Calculated properties

r2SCAN run on Ta₂Cr₄C₃As₃ [C2/c, monoclinic] finished: net magnetic moment μ = 0.00 μ_B/atom
revTPSS run on MnFeCo₂Ni₄ [Pmm2, orthorhombic], -1.5% biaxial strain in the (001) plane finished: net magnetic moment μ = 1.49 μ_B/atom
r2SCAN run on GaHf₂O₄ [P-1, triclinic] finished: net magnetic moment μ = 0.00 μ_B/atom
PBEsol run on Ca₄PtAu, film with its surfaces parallel to the (001) planes, about 11 Å thick (on the ordered crystal's own axes), with Eu for the outermost Ca finished: net magnetic moment μ = 0.61 μ_B/atom
PBEsol run on Co₇Ge [Fm-3m, cubic] finished: net magnetic moment μ = 1.23 μ_B/atom
r²SCAN+rVV10 run on MnFe2Pt2Ni5 [P4mm] finished: net magnetic moment μ = 1.37 μ_B/atom
LDA run on FeB-type MnB finished: net magnetic moment μ = 0.85 μ_B/atom; vs experiment: saturation moment per atom = 0.96 μB (0 K)
r²SCAN+U run on Mg₄MnO₅ [I4/m, tetragonal] finished: net magnetic moment μ = 0.00 μ_B/atom